formula & symmetry & functional & remark & result \\
\hline
cubic Mn4Te3Se & Pm-3m & SevenNet-l3i5 (machine-learned potential) & not the ground state & conventional cell volume 184.0 Å³; number of formula units Z 1 \\
monoclinic WTi3C4 & C2/m & GFN1-xTB (tight binding) & - & conventional cell volume 153.0 Å³; number of atoms in the cell 16 \\
orthorhombic RbTaMoSe4 & Pmm2 & r2SCAN+rVV10 & - & conventional cell volume 354.2 Å³; number of formula units Z 2 \\
tetragonal NbPt4 & I4/m & DFT-r2SCAN & - & conventional cell volume 156.1 Å³; number of formula units Z 2 \\
monoclinic Ba2Sb2O2Se3 & C2/m & r2SCAN+rVV10 & - & conventional cell volume 462.1 Å³; number of formula units Z 2; volume per atom 25.67 Å³ \\
hexagonal WPb2 & P6222 & DFT-PBE & - & conventional cell volume 205.1 Å³; number of formula units Z 3 \\
SiCo3Ge2 & P6/mmm & DFT-r2SCAN & - & conventional cell volume 78.60 Å³; number of formula units Z 1 \\
orthorhombic Zn3AlAsSe3 & C2221 & DFT-r2SCAN & - & conventional cell volume 728.6 Å³; number of atoms in the cell 32; volume per atom 22.77 Å³ \\